{"formula": "RbMgP", "sg": "P4/nmm", "xc": "PBEsol", "volume of the conventional unit cell [Å³]": 157.1, "number of atoms in the cell": 6, "volume per atom [Å³]": 26.18}